formula & space group & method & remark & result \\
\hline
KAuO2 & Cmcm & r2SCAN & - & cell volume 305.0 Å³; number of atoms in the cell 16 \\
cubic Zn6SnO8 & Fm-3m & PBEsol+U & - & volume of the conventional unit cell (Z = 4) 639.1 Å³; volume per atom 10.65 Å³ \\
hexagonal AlNb3O6 & P63/mcm & r2SCAN & - & unit-cell volume 218.4 Å³; number of formula units Z 2 \\
tetragonal BaPt2P4 & I4/mmm & r2SCAN & - & unit-cell volume (14 atoms) 277.5 Å³; volume per atom 19.82 Å³ \\
hexagonal titanium aluminide & P-6m2 & PBE & - & cell volume V (2 atoms) 33.37 Å³; volume per atom 16.68 Å³ \\
Bi4InS7 & Cm & r²SCAN+rVV10 & - & unit cell volume (Z = 2) 593.3 Å³ \\
CuAu-ordered AlGaAs2 & - & GFN1-xTB (tight binding) & - & volume of the unit cell (4 atoms) 91.21 Å³ \\
orthorhombic LaCo2Ga5 & Immm & SG4 & - & cell volume 262.2 Å³; number of formula units Z 2 \\
rhombohedral Ga2Al3As4Bi & R3m & PET-OMat-S (machine-learned potential) & - & conventional cell volume (hexagonal axes) 763.7 Å³; number of formula units Z 3 \\
clausthalite (lead selenide) & - & TPSS & - & unit cell volume 235.9 Å³; number of formula units Z 4; volume per atom 29.49 Å³ \\
orthorhombic Hg3Zn2Te5 & Imm2 & PET-MAD-S 1.6 (machine-learned potential) & - & volume of the unit cell 649.8 Å³; number of formula units Z 2 \\
rhombohedral Zn3MnTe4 & R3m & r2SCAN & - & cell volume (hexagonal axes) 1404 Å³; number of formula units Z 6 \\
Zn3InFeO6 & Cm & PBE+U & - & volume of the unit cell (Z = 2) 273.0 Å³; volume per atom 12.41 Å³ \\
hexagonal Zr4SiC2Sb & P-6m2 & MACE-MPA-0 (machine-learned potential) & - & conventional cell volume (Z = 1) 136.3 Å³ \\
EuAu2In4 & Pnma & r2SCAN & - & cell volume V (28 atoms) 653.8 Å³ \\
tetragonal HfTaW2Ge2 & P4mm & PBEsol & - & volume of the unit cell (Z = 1) 99.33 Å³; volume per atom 16.56 Å³ \\
trigonal Cd3Hg2Zn3S8 & P3m1 & r2SCAN & - & unit-cell volume (16 atoms) 373.1 Å³ \\
tetragonal BeAu2SiSe4 & I-42m & HSE06 & - & volume of the unit cell (Z = 2) 354.6 Å³ \\
Cd6S3Se2Te & P2/m & PBEsol & - & cell volume V 267.6 Å³; number of atoms in the cell 12 \\
triclinic NaLiCdSiS2Se2 & P1 & PBEsol & - & cell volume 187.6 Å³; number of atoms in the cell 8 \\
monoclinic Rh2IrTe6 & C2/m & optB86b-vdW & - & volume of the conventional unit cell (Z = 2) 432.7 Å³ \\
tetragonal potassium oxide & P42/mnm & r2SCAN & - & conventional cell volume 154.4 Å³; number of formula units Z 2 \\
orthorhombic Ni5As & Cmmm & r2SCAN & - & unit cell volume (12 atoms) 131.8 Å³ \\
tetragonal CuAu6Ge & I4/mmm & r2SCAN & - & unit cell volume (Z = 2) 268.0 Å³; volume per atom 16.75 Å³ \\
Sn4S7Se & Pm & LDA & - & unit cell volume 263.3 Å³; number of formula units Z 1 \\
rhombohedral AlZn3 & R-3m & HSE06 & doubtful: it relaxed to a cell whose proportions differ from the given one's by over 8% & cell volume V (hexagonal axes, 12 atoms) 188.9 Å³ \\
CuAu-I ordered InGaAs2 & P-4m2 & PBEsol & - & cell volume 101.9 Å³; number of formula units Z 1 \\
Mg2AsI & P-3m1 & r²SCAN+rVV10 & - & volume of the unit cell 209.0 Å³; number of formula units Z 2 \\
monoclinic KSbP2Se6 & P21 & r²SCAN+rVV10 & - & unit cell volume (Z = 2) 549.0 Å³ \\
ZrW2S2Se4 & P-3m1 & optB88-vdW & - & unit cell volume 195.7 Å³; number of atoms in the cell 9 \\
HfTiS4 & Pc & PET-MAD-S 1.6 (machine-learned potential) & - & unit cell volume 222.6 Å³; number of formula units Z 2 \\
trigonal BaHfV2O8 & P-3m1 & r2SCAN & - & unit cell volume 199.1 Å³; number of formula units Z 1 \\